NaCuO2 (space group C2/m), temperature: 300
functional: Boltzmann equation in the hybrid HSE06
orientationally averaged κph at T = 300 K from the BTE with HSE06 force constants: 16.67 W/m·K
lowest principal lattice thermal conductivity κ_lat at T = 300 K with the HSE06 hybrid functional: 4.15 W/m·K
lattice thermal conductivity anisotropy κ_max/κ_min at 300 K (HSE06): 9.2
average frequency-normalised phonon broadening at 300 K at the HSE06 level: 2.2 %
proportion of lattice thermal conductivity due to interband phonon tunnelling at 300 K (Boltzmann transport, HSE06): 1.62 %

ZnMnF6 (space group R-3), temperature: 300
functional: Boltzmann equation in the hybrid HSE06
remark: without scattering by spins
orientationally averaged κph at T = 300 K from the BTE with HSE06 force constants: 3.43 W/m·K
LTC in the most thermally resistive direction at 300 K from the phonon Boltzmann equation at the HSE06 level: 3.10 W/m·K
ratio of κL along the most conductive direction to that along the least conductive at 300 K (Boltzmann transport, HSE06): 1.33

Ag2CdSiTe4 (space group I-42m), temperature: 300
functional: Boltzmann equation in the hybrid HSE06
orientationally averaged κph at T = 300 K from the BTE with HSE06 force constants: 1.26 W/m·K
LTC in the most thermally resistive direction at 300 K from the phonon Boltzmann equation at the HSE06 level: 1.12 W/m·K
ratio of κL along the most conductive direction to that along the least conductive at 300 K (Boltzmann transport, HSE06): 1.18
mode-averaged relative phonon linewidth ⟨Γ/ω⟩ (HSE06 + BTE, 300 K): 4.30 %
proportion of lattice thermal conductivity due to interband phonon tunnelling at 300 K (Boltzmann transport, HSE06): 7.37 %